Calculated properties

Formula, Space group, Functional, Result
Ba2AuP, Fm-3m, r2SCAN+rVV10, compression modulus 44 GPa
VO(OH), Pc, r2SCAN+U, compression modulus 153 GPa
KLi3TiS4, P-43m, PBEsol, "lowest zone-center optical phonon frequency (negative if imaginary) 102.0 cm^-1; mean high-frequency relative permittivity 3.438; κl,avg (300 K) 2.075 W/m-K; mean κ_lat of the monoisotopic crystal at T = 300 K 2.072 W/m-K; static refractive index n(0) averaged over directions 1.854; Δn (ne − no) 0.000"
KEuS2, R-3m, r2SCAN+rVV10, imaginary dielectric function ε2 (interband only) at 0.5 eV 2.0; imaginary dielectric function ε2 (interband only) at 0.75 eV 2.3; imaginary dielectric function ε2 (interband only) at 1 eV 2.0; imaginary dielectric function ε2 (interband only) at 1.25 eV 2.2; imaginary dielectric function ε2 (interband only) at 1.5 eV 2.8; imaginary dielectric function ε2 (interband only) at 2 eV 1.9